Compound	Symmetry	Functional	Result
Nb₅Se₄	I4/m, no. 87	r2SCAN	mass density 7.60 g/cm³; energy above the convex hull of competing phases 12 meV atom⁻¹; atomization energy per atom 5.50 eV atom⁻¹; density of states at the Fermi level 0.53 per eV per atom
Sc₈AsP₃Se₄	R3̄m, no. 166	r2SCAN	volume-normalized absorption cross section of a small nanosphere in water (400–700 nm) 12 μm²/μm³; volume-normalized absorption cross section of a small nanosphere in water (700–1350 nm) 15 μm²/μm³
AgMgVO₄	I4̄, no. 82	r2SCAN	EFG V_zz (Ag) 4.59 ×10²¹ V/m²; EFG asymmetry parameter η at the Ag site 0.00; EFG V_zz (Mg) 0.57 ×10²¹ V/m²; EFG asymmetry parameter η at the Mg site 0.00; absolute value of the nuclear quadrupole coupling constant of magnesium 2.75 MHz; highest NQR transition frequency for Mg 0.826 MHz
RbK₂VBr₆	R3, no. 146	r2SCAN+U+rVV10	average on-site plus induced spin moment μ_s per V 2 μB